Task: estimate the r2SCAN meta-GGA result for the AlP(110)–Re interface.
Answer: γ_int 1.46 J m-2

Task: estimate the r2SCAN meta-GGA result for the Si(110)–CoSi interface, with interfacial Sn.
Answer: γ_int 1.67 J m-2

Task: estimate the r2SCAN meta-GGA result for Mg2Er on ZnO(000-1).
Answer: γ_int -9.26 J m-2

Task: estimate the r2SCAN meta-GGA result for the InAs(110)–IrO2 interface.
Answer: γ_int -1.39 J m-2

Q: What does r2SCAN meta-GGA give for the ZnO(0001)–MgIr2 interface?
A: The γ_int is -0.03 J m-2.

Q: What does r2SCAN meta-GGA give for Lu3Si5 on ZnSe(001)?
A: The γ_int is -0.309 J m-2.

Task: estimate the r2SCAN meta-GGA result for the diamond(110)–Hf2Au interface.
Answer: γ_int 2.75 J m-2

Task: estimate the r2SCAN meta-GGA result for the InP(110)–HfGe2 interface.
Answer: γ_int 0.553 J m-2

Task: estimate the r2SCAN meta-GGA result for the ZnTe(001)–ZrGa interface.
Answer: γ_int 0.08 J m-2

Q: What does r2SCAN meta-GGA give for the SiGe(110)–IrTe2 interface?
A: The γ_int is 0.27 J m-2.

Task: estimate the r2SCAN meta-GGA result for the O-terminated diamond(100)–Re interface.
Answer: γ_int -0.40 J m-2

Q: What does r2SCAN meta-GGA give for the Ge(111)–Ni5Ga3 interface?
A: The γ_int is 0.69 J m-2.

Q: What does r2SCAN meta-GGA give for the diamond(111)–AuGa interface?
A: The γ_int is 3.53 J m-2.

Task: estimate the r2SCAN meta-GGA result for the ZnO(0001)–YC2 interface.
Answer: γ_int -1.69 J m-2

Task: estimate the r2SCAN meta-GGA result for the Si(100)–WSi2 interface, with interfacial Cl.
Answer: γ_int 1.57 J m-2

Q: What does r2SCAN meta-GGA give for the Si(110)–ZrSi interface, with interfacial Sb?
A: The γ_int is 1.45 J m-2.

Q: What does r2SCAN meta-GGA give for ScCu2Ga on Si(001)?
A: The γ_int is 0.23 J m-2.

Q: What does r2SCAN meta-GGA give for the ZnO(0001)–LaOs2 interface?
A: The γ_int is -4.59 J m-2.

Q: What does r2SCAN meta-GGA give for the CdZnTe2(110)–Be interface?
A: The γ_int is 1.74 J m-2.

Task: estimate the r2SCAN meta-GGA result for the InGaAs2(001)–Hf interface.
Answer: γ_int -0.767 J m-2

Task: estimate the r2SCAN meta-GGA result for the Si(110)–ZrSi2 interface, with interfacial Sr.
Answer: γ_int 0.91 J m-2

Task: estimate the r2SCAN meta-GGA result for the AlGaN2(0001)–ZrGe2 interface.
Answer: γ_int 1.37 J m-2

Q: What does r2SCAN meta-GGA give for the GaN(10-10)–Y2C interface?
A: The γ_int is -1.07 J m-2.

Q: What does r2SCAN meta-GGA give for the 6H-SiC(000-1)–YSb interface?
A: The γ_int is 1.72 J m-2.

Task: estimate the r2SCAN meta-GGA result for the AlN(0001)–Rh interface.
Answer: γ_int 2.42 J m-2

Q: What does r2SCAN meta-GGA give for the AlN(10-10)–PtCoO2 interface?
A: The γ_int is -1.16 J m-2.

Q: What does r2SCAN meta-GGA give for the Ga2AsP(110)–Cr interface?
A: The γ_int is 1.58 J m-2.

Q: What does r2SCAN meta-GGA give for the β-Ga2O3(001)–TiB interface?
A: The γ_int is -1.72 J m-2.

Q: What does r2SCAN meta-GGA give for the α-Ga2O3(11-20)–V2H interface?
A: The γ_int is -2.01 J m-2.

Task: estimate the r2SCAN meta-GGA result for NiGa on AlGaAs2(001).
Answer: γ_int 1.01 J m-2

Task: estimate the r2SCAN meta-GGA result for TiSi on Si(111), with segregated Ba.
Answer: γ_int 1.32 J m-2

Q: What does r2SCAN meta-GGA give for NiSi on Si(111), with segregated Al?
A: The γ_int is 1.04 J m-2.